Within r2SCAN+rVV10, a-B27.7Si8.7Na3.2O60.5 (remark: a learned potential made the glass; this method failed its lab check; its conductivities tend to be low) is found to have a diffuson thermal conductivity (Allen-Feldman) at room temperature of 0.656 W m-1 K-1 and a thermal diffusivity at room temperature of 0.368 mm²/s.
Within r2SCAN+rVV10, amorphous Ge7Te54S39 (remark: a learned potential made the glass; this method failed its lab check; its conductivities tend to be low) is found to have a diffuson thermal conductivity (Allen-Feldman) at room temperature of 0.141 W m-1 K-1 and a thermal diffusivity at room temperature of 0.115 mm²/s.
Within r2SCAN+rVV10, a-GeTeSe (atomic ratio Ge:Te:Se = 35:44:21) (remark: a learned potential made the glass; this method failed its lab check; its conductivities tend to be low) is found to have a diffuson thermal conductivity (Allen-Feldman) at room temperature of 0.139 W m-1 K-1 and a thermal diffusivity at room temperature of 0.112 mm²/s.
Within r2SCAN+rVV10, a-Ti22.6Nb9.2O68.2 (remark: a learned potential made the glass; this method failed its lab check; its conductivities tend to be low) is found to have a diffuson thermal conductivity (Allen-Feldman) at room temperature of 1.04 W m-1 K-1 and a thermal diffusivity at room temperature of 0.419 mm²/s.